First-principles data

Calculations on CoSrRbH6 (space group F-43m) with r2SCAN yield a highest H NQR frequency of 0.051 MHz.
With r2SCAN, we obtain for NaRa4Bi3O12 (space group Im-3m) a highest Bi NQR frequency of 97.3 MHz.